DFT results

According to r2SCAN, tetragonal NdBi2O4Br (space group P4/mmm) has a bulk elastic modulus of 70 GPa.
At the r2SCAN level, tetragonal LaMnSbO (space group P4/nmm) shows a bulk elastic modulus of 65 GPa.
At the r2SCAN level, rhombohedral LaRuRh2Ga4 (space group R-3m) shows a bulk elastic modulus of 125 GPa.
According to r2SCAN, tetragonal SrIr4Al2Si2 (space group P4/mmm) has a bulk elastic modulus of 171 GPa.
At the r2SCAN+rVV10 level, tetragonal InSn2Te4 (space group I-42d) shows a bulk elastic modulus of 29 GPa.
According to HSE06, monoclinic YMn3Al2Ga2O12 (space group C2/m) (remark: not the ground state) has a bulk elastic modulus of 227 GPa.
At the r2SCAN+rVV10 level, monoclinic CuSeO3 (space group C2/m) shows a bulk elastic modulus of 36 GPa.
According to r2SCAN, Ba2Zn3SnGe4 (space group P-4m2) has a bulk elastic modulus of 56 GPa.
According to r2SCAN, orthorhombic RhCuAl2 (space group Cmme) has a bulk elastic modulus of 174 GPa.
According to r2SCAN, Reuss's bound, as under hydrostatic pressure, TbPO4 (space group I41/amd) has a bulk elastic modulus of 149 GPa.
At the r2SCAN+U level, rhombohedral Mg2FeNbO6 (space group R3) shows a bulk elastic modulus of 172 GPa.
According to HSE06, tetragonal ordered Ta0.25Nb0.75Sn2 (space group P422) has a bulk elastic modulus of 110 GPa.
According to r2SCAN, LuAlB4 (space group Pbam) has a bulk elastic modulus of 188 GPa.
According to r2SCAN, orthorhombic Sc2NiSi6 (space group Cmmm) has a bulk elastic modulus of 106 GPa.
According to r2SCAN+rVV10, ZnMn2O8 (space group P-3) has a bulk elastic modulus of 25 GPa.
At the SevenNet-l3i5 (machine-learned potential) level, trigonal Fe3Co4Ga2 (space group P-3m1) shows a bulk elastic modulus of 154 GPa.